Ir₅Bi (P4/nmm, #129); r2SCAN; volume of the unit cell (12 atoms): 218.4 Å³; volume per atom: 18.20 Å³